First-principles data

Calculations on the Ni<sub>i</sub> defect in ordered Cd<sub>0.5</sub>Zn<sub>0.5</sub>SiP<sub>2</sub> (space group I-4) with r2SCAN, against HSE06's band edges yield a donor level below the CBM of 1.68 eV and an ionisation energy of the defect's deepest level with respect to the closer band edge of 0.45 eV.
Calculations on electrons in NaLi2AsO4 (space group Pmn21) with r2SCAN + spin-orbit coupling yield a maximum S²σ/τ at 300 K of 3.0 ×10¹⁰ W/(m K² s), a maximum S²σ/τ at 600 K of 8.3 ×10¹⁰ W/(m K² s) and a maximum S²σ/τ at 900 K of 15 ×10¹⁰ W/(m K² s).
Calculations on RbGdCuTe<sub>3</sub> (space group Cmcm) with r2SCAN+rVV10 yield a magnetic moment of 1.12 Bohr magnetons per atom.
Calculations on Ca<sub>6</sub>AgZn (space group I4/mmm) with r2SCAN yield a number of electrons in occupied 4d states per Ag atom of 9.9, a silver 4d band centre (filled states only, Fermi level at zero) of -4.92 eV, a number of electrons in occupied 3d states per Zn atom of 10 and a zinc 3d band centre (filled states only, Fermi level at zero) of -7.19 eV.